DFT results

r²SCAN+U predicts that Mn2Am3Sb3O14 (space group R-3m) has a mean Bader atomic volume of manganese of 10.6 Å³, a mean Bader atomic volume of americium of 17.3 Å³, a mean Bader atomic volume of antimony of 9.0 Å³ and a mean Bader atomic volume of oxygen of 13.1 Å³.